Q: What does DFT-r2SCAN give for rhombohedral AlCu2NiSc4 (R-3m)?
A: The Sc 3d partial density of states at the Fermi level per eV per Sc atom is 0.84, the Ni 3d partial density of states at the Fermi level per eV per Ni atom is 0.33, the Cu 3d partial density of states at the Fermi level per eV per Cu atom is 0.13 and the Al 3p partial density of states at the Fermi level per eV per Al atom is 0.40.

Task: estimate the r2SCAN+rVV10 result for Na2CeNpTe4 (P2/m).
Answer: ΔE_hull 0.0 meV atom⁻¹, cohesive energy (E_coh) 4.15 eV per atom, density 5.85 g/cm³ and formation enthalpy with spin-orbit coupling -1.424 eV per atom

Q: What does r2SCAN+rVV10 give for ZnSb2O6(101) (P4_2/mnm) grown on BeSiN2(010) (Pna2_1)?
A: The work of separation per unit area is 2.53 J m-2, the minimum atom–atom distance between film and substrate is 1.63 Å and the interface dipole barrier is 0.906 eV.

Q: What does r2SCAN with HSE06 band edges give for Rh3Se8 on top of β-Ga2O3(001) (remark: this method failed its lab check)?
A: The φBn is 1.19 eV and the φBp is 3.00 eV.

Q: What does DFT-r2SCAN give for C16 Zr2Ni (I4/mcm)?
A: The lowest Γ-point phonon frequency excluding acoustic modes (imaginary reported as negative) is 122.9 1/cm.

Task: estimate the r2SCAN+SOC result for monoclinic Zr2TeS3 (C2/m).
Answer: VB spin splitting 0.00 meV, spin-splitting parameter α of the valence band 0.00 eV Å, spin-splitting energy ΔE (CB) 0.00 meV and linear spin-splitting coefficient of the conduction band 0.00 eV Å

Q: What does DFT-r2SCAN give for tetragonal AlCdRuTcSc4 (P4/mmm)?
A: The density is 5.80 g/cm³, the E_compound − E_competing phases is 22 meV atom⁻¹, the cohesive energy (E_coh) is 4.63 eV per atom and the DOS(EF) is 0.60 per eV per atom.

Q: What does DFT-r2SCAN give for the (11-20) surface of hexagonal WNb2CN2 (P-6m2) (7.3 Å film)?
A: The surface formation energy is 2.94 J m-2.

Q: What does r2SCAN+rVV10 give for monoclinic GaTl5I6 (C2/m)?
A: The number of 6s electrons per thallium atom in filled states is 2.0, the occupied Tl 6s band centre relative to the VBM is -4.41 eV, the number of 6p electrons per thallium atom in filled states is 1.0, the number of 4s electrons per gallium atom in filled states is 2.0, the occupied Ga 4s band centre relative to the VBM is -3.53 eV and the number of 4p electrons per gallium atom in filled states is 1.0.

Q: What does HSE06+SOC give for a GaSb/AlSb0.8125As0.1875 heterostructure on AlP0.0625Sb0.9375(001)?
A: The CBO (AlSb0.8125As0.1875 relative to GaSb) is 0.326 eV, the VBO (GaSb relative to AlSb0.8125As0.1875) is 0.530 eV, the computed Eg(GaSb) is 0.568 eV and the computed Eg(AlAs0.1875Sb0.8125) is 1.424 eV.

Task: estimate the DFT-r2SCAN result for orthorhombic Ti3ZrSb2 (Pmc2_1).
Answer: plasma frequency ωp 1.99 eV, root-mean-square Fermi velocity 2.46 ×10⁵ m/s, ρ·λ 32.7 ×10⁻¹⁶ Ω m², ωp,min 1.72 eV, largest principal plasma frequency 2.41 eV and product of resistivity and electron mean free path along the most favourable axis 24.4 ×10⁻¹⁶ Ω m²

Task: estimate the DFT-r2SCAN result for tetragonal ZnLaGeO (P4/nmm).
Answer: N(EF) 0.31 per eV per atom